Calculated properties

ordered TiTa0.5Nb0.5C2 (P4mm) was studied in r2SCAN+SOC, where its unit cell volume equals 85.66 Å³, its number of atoms in the cell equals 8 and its volume per atom equals 10.71 Å³.
RuHfBr6 (P-31m) was studied in vdW-DF, where its unit cell volume equals 259.0 Å³ and its number of atoms in the cell equals 8.
Sn4Ge3As2Te7 (Cm) was studied in r2SCAN+rVV10, where its unit cell volume (32 atoms) equals 928.0 Å³.
SnTiSr2O6 (Fm-3m) was studied in MACE-MPA-0 (machine-learned potential), where its unit cell volume equals 519.9 Å³ and its number of formula units Z equals 4.
RuFeLaBaO6 (I-4) was studied in SevenNet-0 (machine-learned potential), where its unit cell volume equals 259.7 Å³, its number of formula units Z equals 2 and its volume per atom equals 12.98 Å³.
ordered Ba0.5Sr0.5AuSCl (P4mm) was studied in PBEsol, where its unit cell volume equals 187.6 Å³, its number of atoms in the cell equals 8 and its volume per atom equals 23.46 Å³.
Fe2Ca6O (Fm-3m) was studied in PBEsol, where its unit cell volume (36 atoms) equals 898.5 Å³.
LaYNi2C4 (Amm2) was studied in r2SCAN, where its unit cell volume equals 207.7 Å³ and its number of atoms in the cell equals 16.